Computed values

Calculations on W₇Te₆S₈ (space group P6̄) with r2SCAN+rVV10 yield a magnetic moment per formula unit of 0.00 μB.
With r2SCAN meta-GGA, we obtain for Al₂Ge₂O₇ (space group C2/c) a magnetic moment per formula unit of 0.00 μB.
With r2SCAN meta-GGA, we obtain for intermetallic NiZnAl₄ (space group P4/mmm) a magnetic moment per formula unit of 0.00 μB.
Calculations on Rb2BeP2 (space group Cmc21) with r2SCAN+rVV10 yield a magnetic moment per formula unit of 0.00 μB.
Calculations on erbium phosphide (space group Fm3̄m) with WC (remark: not the ground state) yield a magnetic moment per formula unit of 2.78 μB.
With r2SCAN meta-GGA, we obtain for intermetallic CrCo₅ (space group Pm) (remark: doubtful; another spin order may be lower) a magnetic moment per formula unit of 5.71 μB.
With rev-vdW-DF2, we obtain for vanadium molybdenum platinum sulfide (VMo₂PtS₈) (space group P2/m) (remark: another spin order may be lower) a magnetic moment per formula unit of 1.09 μB.
Calculations on zinc nickel iron oxide (Zn₂Ni₃FeO₈) (space group C2/m) with r2SCAN meta-GGA yield a magnetic moment per formula unit of 0.07 μB.
Calculations on lead aluminum telluride (PbAl₃Te₄) (space group R3̄m) with r2SCAN+rVV10 yield a magnetic moment per formula unit of 0.00 μB.
Calculations on YAsTe (space group I4/mmm) with r2SCAN+rVV10 yield a magnetic moment per formula unit of 0.00 μB.
With r2SCAN meta-GGA, we obtain for strontium copper plutonium sulfide (Sr₂CuPuS₅) (space group Cmc2₁) a magnetic moment per formula unit of 0.00 μB.
With revTPSS, we obtain for manganese cobalt cadmium silicide (MnCoCdSi) (space group P4mm) (remark: another spin order may be lower) a magnetic moment per formula unit of 2.57 μB.
Calculations on silver lead chromium fluoride (AgPbCrF₆) (space group P3̄1c) with r2SCAN meta-GGA (remark: another spin order may be lower) yield a magnetic moment per formula unit of 3.00 μB.
Calculations on Co3Cu (space group Pmmn) with DFT (PBEsol) (remark: another spin order may be lower) yield a magnetic moment per formula unit of 4.95 μB.
With r2SCAN meta-GGA, we obtain for ZrOsSb (space group F-43m) a magnetic moment per formula unit of 0.00 μB.
Calculations on MnAlB (space group Cmcm) with r2SCAN meta-GGA yield a magnetic moment per formula unit of 0.00 μB.